Computed values

compound, symmetry, case, method, result
tetragonal BiCu2InSe4, "I-42m, no. 121", -, r2SCAN+rVV10, electron effective mass 0.66 m_e
BaCdGaF7, C2/c, -, DFT-r2SCAN, calculated band-gap energy 5.46 eV
Au2ZnGeS2Se2, Fmm2, -, DFT-r2SCAN, formation energy -0.25 eV atom⁻¹
Cu2ZnSiTe2S2, C2, "Zn vacancy, in the growth that favours it most", r2SCAN with HSE06 band edges, formation energy in the 0 charge state with the Fermi level at the valence band maximum 1.69 eV; formation energy in the -1 charge state with the Fermi level at the valence band maximum 1.75 eV; formation energy in the -2 charge state with the Fermi level at the valence band maximum 2.12 eV
tetragonal CoRuP, "P4/nmm, no. 129", -, DFT-r2SCAN, Co local moment 1.03 Bohr magnetons; Ru local moment 0.81 Bohr magnetons; P local moment -0.03 Bohr magnetons
orthorhombic Fr2CrS2, "Ibam, no. 72", -, r2SCAN+rVV10, n(Cr 3d) per atom summed over filled states 4.8; mean energy of the filled chromium 3d states measured from the valence band edge -1.59 eV; n(S 3p) per atom summed over filled states 5.1; mean energy of the filled sulfur 3p states measured from the valence band edge -2.91 eV
monoclinic Rb2Zn2OS2, "C2/m, no. 12", -, DFT-HSE06, calculated band-gap energy 3.58 eV
Ca4Ta2O9, P21/c, "(10-2) surface, ending in Ca2O over O, from the bulk band edges", DFT-HSE06, surface ionisation energy 5.93 eV
triclinic ZnCN3H6I3, "P1, no. 1", -, r2SCAN+rVV10, electric field gradient (EFG) V_zz at zinc nuclei -2.94 ×10²¹ V/m²; Zn quadrupolar asymmetry parameter η_Q 0.94; abs(C_Q) for Zn 8.66 MHz; frequency of the uppermost Zn NQR line 2.31 MHz; electric field gradient (EFG) V_zz at carbon nuclei 2.61 ×10²¹ V/m²; C quadrupolar asymmetry parameter η_Q 0.01
α-quartz SiO2, -, applied [1-100]–[0001] shear of +4.5%, DFT-HSE06, lowest ω_opt(Γ) (< 0 if imaginary) 101.3 cm-1
monoclinic U2VS6, "P2_1/c, no. 14", -, DFT-r2SCAN, density of states at the Fermi energy including spin-orbit interaction 0.61 per eV per atom
orthorhombic C2H6N4O4PRb, "Fdd2, no. 43", at a temperature of 300 K, r2SCAN+rVV10, polycrystalline lattice thermal conductivity (100 nm grain size) 0.99 W/m-K; thermal diffusivity due to phonons 0.56 mm²/s; volumetric specific heat at constant volume 1.89 MJ/(m³ K)